DFT results

DFT-LDA gives NaAuSe in P6₃/mmc a cell volume V (Z = 2) of 129.1 Å³ and a volume per atom of 21.52 Å³.
GGA-PBE gives Li₂B₂H₇(BH₄) in P1 a cell volume V of 173.6 Å³ and a number of formula units Z of 1.